Computed values

According to r2SCAN shifted to the HSE06 gap, Li4GdBiO6 (space group C2) has an index of refraction at 589 nm for light polarized 29° from the c-axis of 1.98, a n(589 nm) at 12° from the a axis of 2.02 and a refractive index n$_{b}$ at 589 nm of 2.05.

According to r2SCAN+U shifted to the HSE06 gap, BaDy$_{2}$CoO$_{5}$ (space group Immm) has a refractive index n$_{a}$ at 589 nm of 2.09, a refractive index n$_{b}$ at 589 nm of 2.06 and a refractive index along the c axis at 589 nm of 2.08.

At the r2SCAN+rVV10 shifted to the HSE06 gap level, Cs$_{4}$ScPu$_{3}$S$_{8}$ (space group R-3m) shows a RI at 589 nm (polarization ⊥ c) of 2.78 and a refractive index along the c axis at 589 nm of 2.26.

At the r2SCAN shifted to the HSE06 gap level, Ag$_{2}$AlAsS$_{4}$ (space group P1) shows a refractive index at 589 nm for light polarized almost perpendicular to the bc plane of 2.68, an index of refraction at 589 nm for light polarized 36° from the c-axis of 2.82 and a refractive index at 589 nm in a direction 53° from the b axis of 2.87.